First-principles data

r2SCAN gives Sc2PdCu (P4/mmm) a ΔE$_{f}$ of -0.6 eV atom⁻¹.
r2SCAN predicts that crystalline NbTaC$_{2}$ on top of a-HfSiO$_{4}$, with 2 interfacial O atoms per nm² (remark: a learned potential made the glass; this method failed its lab check) has an effective metal work function of 5.161 eV.
r2SCAN+rVV10 gives As$_{2}$Te$_{2}$Se (R$\bar{3}$m) a net spin moment of 0.0 μB/atom.
r2SCAN+rVV10 shifted to the HSE06 gap predicts that C12H10Br3N2Sb (P-1) has a refractive index n (λ → ∞) of 2.04, a high-frequency dielectric constant of 4.17, a refractive index n (λ = 589 nm) of 2.19, a long-wavelength refractive-index anisotropy of 0.371, an optical birefringence at 589 nm of 0.516 and a direct-transition absorption onset at α = 1 × 10⁴ cm⁻¹ of 2.55 eV.